Formula, Symmetry, Case, Method, Remark, Result, experiment
Zr₃TiO₈, I4̄2m, "N on the O site (N_O), site 8i at 0.22 0.22 0.41", r2SCAN with HSE06 band edges, -, "ZPL of the conduction-band-to-defect transition (initial charge state 0) 3.58 eV; lattice relaxation energy for electron capture by the 0 charge state 1.20 eV; ⟨ħω⟩ (e⁻ capture, initial q = 0) 55 meV; lower bound to the Huang-Rhys S factor for electron capture at a centre in charge state 0 21.6; emission peak energy for radiative electron capture in charge state 0 2.38 eV", -
Sr₂IrAu₃Ga₄, P4̄m2, -, r²SCAN, -, theoretical fundamental gap including spin–orbit effects 0.00 eV, -
Cr2Rh3Zn, Pmmm, -, r²SCAN, -, Cr 3d projected DOS at the Fermi level (states/eV per Cr atom) 1.02; Rh 4d projected DOS at the Fermi level (states/eV per Rh atom) 0.72; Zn 3d projected DOS at the Fermi level (states/eV per Zn atom) 0.020, -
60.5SiO₂–16.3B₂O₃–14GeO₂–9.3SrO glass (mol%), -, -, r2SCAN+rVV10, a learned potential made the glass, Cahill-Pohl minimum thermal conductivity at room temperature 0.90 W m⁻¹ K⁻¹; high-temperature amorphous limit of thermal conductivity (Cahill–Pohl) 0.99 W m⁻¹ K⁻¹; compressional wave velocity 4.83 km/s; transverse acoustic velocity 2.84 km/s, -
Sn₂Ge₃, Cm, "Mn on the Sn site (Mn_Sn) (next to 3 Ge and 1 Sn), 1 in 12", PBEsol, -, average DOS within approximately ±0.4 eV of the Fermi level 0.198 states/eV per atom; DOS spin polarization near EF 23.18 %; cell spin magnetic moment 3.589 μ_B; max. atomic spin moment ms 3.409 μ_B, -
In4GeBi2Te, I-42m, -, r2SCAN+rVV10, -, formation energy per atom -0.1 eV atom⁻¹, -
Nb₁₄WAl, P4/mmm, -, r²SCAN, -, Nb 4d projected DOS at the Fermi level (states/eV per Nb atom) 1.01; W 5d projected DOS at the Fermi level (states/eV per W atom) 0.70; Al 3p projected DOS at the Fermi level (states/eV per Al atom) 0.32, -
(001) ottemannite tin sesquisulfide surface, Pnma, "S-terminated, with Sn beneath, from the bulk band edges", r2SCAN+rVV10, -, surface ionisation energy 5.4 eV, "Sn2S3 (Pnma): surface ionisation energy = 4.66 eV (single crystal, 300 K, XPS)"